Simulation summary

Task: estimate the MACE-MPA-0 (machine-learned potential) result for Y4In3GaO12 in P-1.
Answer: ΔH_f -2.70 eV atom⁻¹

Q: What does r2SCAN give for Co2Ni5Pt2 in C2/m?
A: The ΔH_f is -0.06 eV atom⁻¹.

Q: What does vdW-DF3-opt2 give for PrFe4P12 in Im-3?
A: The ΔH_f is -0.68 eV atom⁻¹.

Task: estimate the r2SCAN+rVV10 result for ZnTiNb2O8 in C2/c.
Answer: ΔH_f -2.88 eV atom⁻¹